First-principles data

| formula | space group | theory | result |
|---|---|---|---|
| MnW3(PO4)6 | R3 | r2SCAN+U shifted to the HSE06 gap | refractive index at 589 nm (across c) 1.55; refractive index at 589 nm (along c) 1.64 |
| BiCd(BF4)F6 | P21/c | r2SCAN shifted to the HSE06 gap | refractive index at 589 nm (at 9° from a) 1.53; refractive index at 589 nm (nearly perpendicular to the ab plane) 1.54; refractive index at 589 nm (along b) 1.55 |
| LiAlB2O5 | C2/c | r2SCAN shifted to the HSE06 gap | refractive index at 589 nm (at 4° from a) 1.50; refractive index at 589 nm (along b) 1.52; refractive index at 589 nm (nearly perpendicular to the ab plane) 1.57 |
| KNiPaS4 | P-1 | r2SCAN shifted to the HSE06 gap | refractive index at 589 nm (nearly perpendicular to the ab plane) 2.52; refractive index at 589 nm (at 31° from b) 3.19; refractive index at 589 nm (at 22° from a) 3.33 |